Calculated properties

NaTaF6 (P42/mcm)
functional: r²SCAN
cell volume V: 218.7 Å³
number of formula units Z: 2
volume per atom: 13.67 Å³

RbCr$_2$HfO$_8$ (C2/m, No. 12)
functional: r2SCAN+U
volume of the conventional unit cell: 420.7 Å³
number of atoms in the cell: 24

Na2IrBr5 (P4/mmm)
functional: MACE-MPA-0 (machine-learned potential)
conventional cell volume (8 atoms): 259.2 Å³

Cs$_2$Hg$_3$Hf$_2$S$_8$ (P$\bar{1}$, No. 2)
functional: HSE12s
cell volume V (Z = 1): 466.4 Å³